IrPtAg (P4/nmm, tetragonal) by DFT-r2SCAN => ΔE_hull 57 meV per atom, cohesive energy Ec 5.22 eV atom⁻¹, density of states at the Fermi level 0.61 per eV per atom, band-structure Sommerfeld coefficient γ_band 4.29 mJ/(mol K²), density ρ 17.74 g/cm^3, DFT+SOC formation energy 0.006 eV atom⁻¹
Ca₂PI (R3̄m, rhombohedral) by DFT (LDA) => lowest ω_opt(Γ) (< 0 if imaginary) 78.46 cm-1, average linear CTE at 300 K 16.89 ppm/K, α⊥c(300 K) 14.60 ppm/K, linear expansion coefficient α∥c at 300 K 21.45 ppm/K, heat-capacity-weighted average of the mode Grüneisen parameters at 300 K 1.451, CP(T = 300 K) 95.88 J/(mol K)
AuV₂S₄ (Imm2, orthorhombic) by DFT-r2SCAN => constant-volume heat capacity (Cv, 50 K) 29.4 J/(mol K), constant-volume heat capacity (Cv, 100 K) 70.7 J/(mol K), constant-volume heat capacity (Cv, 200 K) 127.4 J/(mol K), constant-volume heat capacity (Cv, 298 K) 149.8 J/(mol K), constant-volume heat capacity (Cv, 600 K) 168.0 J/(mol K), constant-volume heat capacity (Cv, 1000 K) 172.2 J/(mol K)
ZrRhAu2 (P4/mmm) by PBEsol+DMFT => Sommerfeld coefficient γ 10.916 mJ/(mol K²)
MoSbAs (C2/m, monoclinic) by PBEsol+DMFT => Sommerfeld coefficient γ 3.273 mJ/(mol K²)
NiB₄ (R3̄m, rhombohedral) by DFT-r2SCAN => ΔE_hull 65 meV per atom, cohesive energy Ec 5.92 eV atom⁻¹, density of states at the Fermi level 0.16 per eV per atom, band-structure Sommerfeld coefficient γ_band 1.90 mJ/(mol K²), density ρ 4.65 g/cm^3
YIr₃Si₂ (P6/mmm, hexagonal) by DFT-r2SCAN => ΔE_hull 68 meV per atom, cohesive energy Ec 6.81 eV atom⁻¹, density of states at the Fermi level 0.30 per eV per atom, band-structure Sommerfeld coefficient γ_band 4.20 mJ/(mol K²), density ρ 12.39 g/cm^3, DFT+SOC formation energy -0.982 eV atom⁻¹
La₂Ni₃ZnAs₄ (P4̄m2, tetragonal) by DFT-r2SCAN => cohesive energy Ec 4.35 eV atom⁻¹, density of states at the Fermi level 0.40 per eV per atom, band-structure Sommerfeld coefficient γ_band 9.3 mJ/(mol K²), density ρ 7.70 g/cm^3
ordered Mg₀.₂₅Cd₀.₇₅Te (I4̄2m, tetragonal) by r2SCAN+rVV10 => constant-volume heat capacity (Cv, 50 K) 24.6 J/(mol K), constant-volume heat capacity (Cv, 100 K) 38.6 J/(mol K), constant-volume heat capacity (Cv, 200 K) 46.4 J/(mol K), constant-volume heat capacity (Cv, 298 K) 48.2 J/(mol K), constant-volume heat capacity (Cv, 600 K) 49.4 J/(mol K), constant-volume heat capacity (Cv, 1000 K) 49.8 J/(mol K)
FeRh₂Al₈, (001)-oriented slab, film thickness ~11 Å, plane indexed on the ordered lattice by PBEsol+DMFT (remark: not the ground state) => Sommerfeld coefficient γ 18.78 mJ/(mol K²)
Mg₂Ga₃Al₂ (P1̄, triclinic) by DFT-r2SCAN => ΔE_hull 143 meV per atom, cohesive energy Ec 2.70 eV atom⁻¹, density of states at the Fermi level 0.37 per eV per atom, band-structure Sommerfeld coefficient γ_band 6.09 mJ/(mol K²), density ρ 4.07 g/cm^3
Ca3Zn3Al (C2/m) by DFT-r2SCAN => ΔE_hull 18 meV per atom, cohesive energy Ec 2.32 eV atom⁻¹, density of states at the Fermi level 0.55 per eV per atom, band-structure Sommerfeld coefficient γ_band 9.10 mJ/(mol K²), density ρ 3.36 g/cm^3
La₃WO₆Cl₃ (P6₃/m, hexagonal) by DFT-r2SCAN => constant-volume heat capacity (Cv, 50 K) 60 J/(mol K), constant-volume heat capacity (Cv, 100 K) 142 J/(mol K), constant-volume heat capacity (Cv, 200 K) 228 J/(mol K), constant-volume heat capacity (Cv, 298 K) 268 J/(mol K), constant-volume heat capacity (Cv, 600 K) 307 J/(mol K), constant-volume heat capacity (Cv, 1000 K) 317 J/(mol K)
TeSO₄ (Cc, monoclinic) by r2SCAN+rVV10, harmonic => ω_max (r2SCAN) 1068 cm-1, S_vib(298 K, r2SCAN) 129.0 J/(mol K), wavenumber of the largest imaginary mode at the r²SCAN level (written as negative, 0 if absent) 0 cm-1, tellurium phonon band centre ωav (r2SCAN) 172 cm-1, r²SCAN average force constant of tellurium 352 N/m
Pb₂BeSi₂O₇ (P4̄2₁m, tetragonal) by a learned potential, harmonic, on a structure that the potential relaxed and DFT didn't => ω_upper/ω_lower of the lowest phonon gap (MLIP, 1 if none) 1.14, zero-point energy from a machine-learned potential 81.9 meV per atom, MLIP vibrational entropy S_vib at 298 K 234 J/(mol K)
V7Ni (I4/mmm) by PBEsol+DMFT => Sommerfeld coefficient γ 21.224 mJ/(mol K²)
chalcopyrite MgSiP2 (I-42d) by a learned potential, harmonic, at constant volume, without any electrons' part, on a structure that the potential relaxed and DFT didn't => harmonic phonon heat capacity at 298 K calculated with a machine-learned potential 82.0 J/(mol K)
glassy FeCoB (atomic ratio Fe:Co:B = 50:24:26) by DFT-r2SCAN (remark: a learned potential made the glass) => vibrational entropy (300 K) 2.84 k_B per atom, vibrational zero-point energy 53.0 meV per atom
CrP (I41md), on the lattice of VP by PBEsol+DMFT => Sommerfeld coefficient γ 9.688 mJ/(mol K²)
NaAu₃Ge (Pa3̄, cubic) by DFT-r2SCAN => ΔE_hull 0.0 meV per atom, cohesive energy Ec 3.30 eV atom⁻¹, density of states at the Fermi level 0.11 per eV per atom, band-structure Sommerfeld coefficient γ_band 1.25 mJ/(mol K²), density ρ 12.14 g/cm^3, DFT+SOC formation energy -0.249 eV atom⁻¹
HfV₂F₈ (C2/m, monoclinic) by r2SCAN+U => vib. entropy (50 K) 22 J/(mol K), vib. entropy (100 K) 74 J/(mol K), vib. entropy (200 K) 180 J/(mol K), vib. entropy (298 K) 266 J/(mol K), vib. entropy (600 K) 440 J/(mol K), vib. entropy (1000 K) 575 J/(mol K)
HgP2 (P63/mmc) by r2SCAN+rVV10 => vib. entropy (50 K) 33.6 J/(mol K), vib. entropy (100 K) 59.7 J/(mol K), vib. entropy (200 K) 95.7 J/(mol K), vib. entropy (298 K) 120.9 J/(mol K), vib. entropy (600 K) 169.8 J/(mol K), vib. entropy (1000 K) 207.0 J/(mol K)
C49 HfSi2 (Cmcm) by DFT-r2SCAN => vib. entropy (50 K) 4.2 J/(mol K), vib. entropy (100 K) 18.6 J/(mol K), vib. entropy (200 K) 50.1 J/(mol K), vib. entropy (298 K) 74.7 J/(mol K), vib. entropy (600 K) 123.3 J/(mol K), vib. entropy (1000 K) 160.8 J/(mol K)
V₂Cu (P2₁/m, monoclinic) by DFT-r2SCAN => ΔE_hull 18 meV per atom, cohesive energy Ec 4.40 eV atom⁻¹, density of states at the Fermi level 0.64 per eV per atom, band-structure Sommerfeld coefficient γ_band 4.53 mJ/(mol K²), density ρ 7.16 g/cm^3
Y₃InN (Pm3̄m, cubic) by DFT-r2SCAN => average linear CTE at 300 K 8.667 ppm/K, heat-capacity-weighted average of the mode Grüneisen parameters at 300 K 1.388, CP(T = 300 K) 117.10 J/(mol K), entropy at 298.15 K 163.15 J/(mol K)
CaHgO₂ (R3̄m, rhombohedral) by DFT-r2SCAN => constant-volume heat capacity (Cv, 50 K) 22.8 J/(mol K), constant-volume heat capacity (Cv, 100 K) 44.4 J/(mol K), constant-volume heat capacity (Cv, 200 K) 70.8 J/(mol K), constant-volume heat capacity (Cv, 298 K) 83.2 J/(mol K), constant-volume heat capacity (Cv, 600 K) 94.8 J/(mol K), constant-volume heat capacity (Cv, 1000 K) 98.0 J/(mol K)
cubic sodium antimonide (Na3Sb) by r2SCAN+rVV10 => vib. entropy (50 K) 28.4 J/(mol K), vib. entropy (100 K) 70.4 J/(mol K), vib. entropy (200 K) 129.6 J/(mol K), vib. entropy (298 K) 167.6 J/(mol K), vib. entropy (600 K) 236.0 J/(mol K), vib. entropy (1000 K) 286.8 J/(mol K) [experimental value: Na3Sb (P63/mmc): standard entropy = 176.2 J/(mol K) (298 K)]
Zr₆RhAl₂ (P6̄2m, hexagonal) by DFT-r2SCAN => ΔE_hull 1 meV per atom, cohesive energy Ec 5.66 eV atom⁻¹, density of states at the Fermi level 1.12 per eV per atom, band-structure Sommerfeld coefficient γ_band 23.76 mJ/(mol K²), density ρ 6.27 g/cm^3
K2NiF4-type Sr₂VO₄, biaxially strained by +0.8% in the (100) plane by PBEsol+DMFT => Sommerfeld coefficient γ 33.852 mJ/(mol K²)
BaZn₂Si₂ (I4/mmm, tetragonal) by DFT-r2SCAN => ΔE_hull 0.0 meV per atom, cohesive energy Ec 3.22 eV atom⁻¹, density of states at the Fermi level 0.16 per eV per atom, band-structure Sommerfeld coefficient γ_band 1.95 mJ/(mol K²), density ρ 5.27 g/cm^3
Ba₃Zn₄Ga₂ (C2/m, monoclinic) by DFT-r2SCAN => ΔE_hull 53 meV per atom, cohesive energy Ec 2.27 eV atom⁻¹, density of states at the Fermi level 0.80 per eV per atom, band-structure Sommerfeld coefficient γ_band 17.01 mJ/(mol K²), density ρ 5.24 g/cm^3
SrCuTeO₆ (P312, trigonal) by PBEsol+DMFT => Sommerfeld coefficient γ 13.815 mJ/(mol K²)